DFT results

formula; symmetry; theory; result
ordered Mg0.25Zn0.75O; R3m, #160; SevenNet-0 (machine-learned potential); cell volume (hexagonal axes, 24 atoms) 297.2 Å³
MnPtSe3S; Pm; rev-vdW-DF2; "cell volume 119.4 Å³; number of atoms in the cell 6; volume per atom 19.90 Å³"
Zn2AgGa; P4/mmm, #123; PET-OMat-S (machine-learned potential); "cell volume 66.19 Å³; number of atoms in the cell 4"
Sr2Ti3O8; C2/m, #12; HSE; cell volume (26 atoms) 345.0 Å³
NdRh6InB2; Fm-3m, #225; r²SCAN; "cell volume 580.4 Å³; number of atoms in the cell 40"
TeSeO6; R-3, #148; r²SCAN; "cell volume (hexagonal axes) 250.7 Å³; number of formula units Z 3; volume per atom 10.44 Å³"
Cs2KSb; F-43m; r2SCAN+rVV10; "cell volume (Z = 4) 691.2 Å³; volume per atom 43.20 Å³"
MgCdZnHgTe4; Aem2; GGA-PBEsol; "cell volume 1051 Å³; number of atoms in the cell 32"
Cu2WO5; C2/m, #12; r²SCAN; "cell volume (Z = 4) 429.8 Å³; volume per atom 13.43 Å³"
BaPbZr2O6; Pmm2, #25; GGA-PBEsol; cell volume (Z = 1) 145.7 Å³
BaHg2SnO5; P3m1, #156; r2SCAN+D3(BJ); "cell volume 129.8 Å³; number of atoms in the cell 9; volume per atom 14.42 Å³"
TaRu2Pd; P4/mmm, #123; r²SCAN; "cell volume 58.60 Å³; number of atoms in the cell 4"